Computed values

LDA gives BaLaP$_2$Pd$_2$ (space group P$\bar{3}$m1) a unit cell volume (Z = 1) of 129.4 Å³.
r2SCAN+rVV10 predicts that AlCd$_2$CuTe$_4$ (space group I$\bar{4}$2m) has a unit cell volume (Z = 2) of 489.6 Å³.
r2SCAN+D3(BJ) predicts that C$_2$H$_7$ClN$_4$O$_5$ (space group P2$_1$/c) has a unit cell volume (76 atoms) of 700.1 Å³.
r2SCAN gives RhSi$_3$Sr (space group I4mm) a unit cell volume of 181.1 Å³ and a number of atoms in the cell of 10.
Vashishta (force field) gives CSi (space group P3m1) a unit cell volume of 102.9 Å³ and a number of atoms in the cell of 10.
PBEsol gives In4Bi (space group P-3m1) a unit cell volume of 134.6 Å³ and a number of formula units Z of 1.
r2SCAN+rVV10 gives CrCs$_2$RhS$_4$ (space group C2/c) a unit cell volume (Z = 4) of 881.6 Å³.
r2SCAN0 predicts that B$_2$O$_6$SrZr (space group R$\bar{3}$) has a unit cell volume (hexagonal axes, 30 atoms) of 363.0 Å³ and a volume per atom of 12.10 Å³.